compound, symmetry, case, theory, remark, result
copper vanadium oxide (Cu2VO5), "Pnnm, orthorhombic", -, DFT-r2SCAN, -, magnetic ordering temperature in the mean-field approximation 142 K; Weiss constant θ -93 K; minimum spin-wave velocity 13 km/s
Gd-Rh compound GdRh, "Pm-3m, cubic", -, DFT-r2SCAN, -, Gd 5d partial density of states at the Fermi level per eV per Gd atom 0.27; Gd 4f partial density of states at the Fermi level per eV per Gd atom 0.009; Rh 4d partial density of states at the Fermi level per eV per Rh atom 0.41
Hg2SiSe4, "I-4, tetragonal", -, WC, doubtful: it includes the strain energy of another functional's geometry, heat of formation -0.31 eV/atom
Ba3Cu2Sc2O5S2, "I4/mmm, tetragonal", electron carriers, HSE06 with spin–orbit coupling, -, "S (600 K, doping 1e+18 cm⁻³) -491 μV/K; S (600 K, doping 1e+19 cm⁻³) -295 μV/K; S (600 K, doping 1e+20 cm⁻³) -116 μV/K"
monoclinic SiAs, -, pressure: 1.5 GPa, PET-OMat-S+D3(BJ) (machine-learned potential), -, lowest ω_opt(Γ) (< 0 if imaginary) 60.38 cm-1
Zr-Au-In compound Zr3Au2In, "P4/mmm, tetragonal", uniaxial strain ε = +1% along [001], DFT-PBEsol, -, "near-Fermi-level density of states (DOS, window half-width ≈ 0.2 eV) 0.854 states/eV per atom; σ_uniaxial (tensile > 0) 0.616 GPa"
Sr2Ca4TeSe5, "C2, monoclinic", applied [100]–[010] shear of +3.38%, SevenNet-l3i5+D3(BJ) (machine-learned potential), without LO-TO splitting, top zone-centre optical mode 226 cm-1
CuZnP4O12, "C2/c, monoclinic", -, DFT-r2SCAN, -, volume per atom 11.7 Å³ per atom
Mo2SiO5, "P-1, triclinic", -, DFT-r2SCAN, -, total magnetic moment per atom 0.00 Bohr magnetons per atom
SrZn(AsO4)(OH), "P212121, orthorhombic", -, r2SCAN shifted to the HSE06 gap, -, n_∞ 1.75; optical permittivity ε_opt 3.06; n(589 nm) 1.77; Δn(λ → ∞) 0.015; optical birefringence at 589 nm 0.016; Abbe coefficient 55
Ni3Sn4 on O-terminated diamond(001), -, -, r2SCAN with HSE06 band edges, this method failed its lab check, n-type barrier height 3.92 eV; p-type barrier height 1.37 eV
CsK2Ho(PO4)2, "P-3m1, trigonal", -, DFT-r2SCAN, 4f levels left out, E_hull 0.0 meV/atom; crystal density 4.27 g/cm3
Sn4GeTe5, I4, +1.12% shear strain between [100] and [001], PET-OMat-S (machine-learned potential), -, lowest ω_opt(Γ) (< 0 if imaginary) 37.25 cm-1
C15 HfCr2, -, -, DFT-r2SCAN, -, mean Bader atomic volume of hafnium 15.5 Å3; mean Bader atomic volume of chromium 15.8 Å3
ordered Hf1.5Ti0.5CS, "P-3m1, trigonal", "P-3m1 ordering, 5% unlike pairs", DFT-r2SCAN, -, "near-Fermi-level density of states (DOS, window half-width ≈ 0.4 eV) 0.222 states/eV per atom; energy difference ΔE with respect to the P3m1 ordered configuration 0.653 meV/atom"
NaAlGe2O6, "C2/c, monoclinic", -, DFT-r2SCAN, -, energy offset between the first and second valence bands 0.00 eV
cesium copper sulfide (CsCu4S3), "P4/mmm, tetragonal", -, DFT-PBEsol, doubtful, ρ(300 K) 87.3 μΩ-cm
ordered ZnTe0.25Se0.75, "R3m, rhombohedral", -, strained cells' stresses (r2SCAN+rVV10), -, longitudinal elastic stiffness given to AMSET 101 GPa
SrAu3Ga4, P4/mmm, (101) surface, DFT-r2SCAN, -, electron work function 3.33 eV
cesium lithium neptunium sulfide (Cs2LiNp3S8), "P1, triclinic", -, r2SCAN+rVV10, -, electron effective mass m* 3.10 m_0
β1-Cu3Al, Fm-3m, -1.5% uniaxial strain along [111], BLYP, -, lowest ω_opt(Γ) (< 0 if imaginary) 138.3 cm-1
BaSrTiSe4, P21/m, holes, r2SCAN with spin–orbit coupling, -, "S (900 K, doping 1e+18 cm⁻³) 726 μV/K; S (900 K, doping 1e+19 cm⁻³) 528 μV/K; S (900 K, doping 1e+20 cm⁻³) 330 μV/K; S (900 K, doping 1e+21 cm⁻³) 132 μV/K"
zinc iron chromium oxide (Zn2Fe3CrO8), "R-3m, rhombohedral", (10-11) slab, r2SCAN+U, -, surface energy 1.60 J/m2
La4As3Se, "P2/c, monoclinic", -, r2SCAN+rVV10, -, D(E_F) 0.27 per eV per atom